Simulation summary

With a learned potential, quasi-harmonic to first order, on a structure that the potential relaxed and DFT didn't, we obtain for hexagonal Ga3 H1 Ti3 W2 (P6$_3$/mcm, no. 193) a mean linear thermal expansion at 300 K by a learned potential of 11.9 10⁻⁶/K, a mean linear thermal expansion from 300 to 1000 K by a learned potential of 13.0 10⁻⁶/K, a mean Grüneisen parameter at 300 K by a learned potential of 2.33, a thermal pressure coefficient at 300 K by a learned potential of 6.03 MPa/K, a thermal expansion along a at 300 K by a learned potential of 11.2 10⁻⁶/K and a thermal expansion along b at 300 K by a learned potential of 11.2 10⁻⁶/K.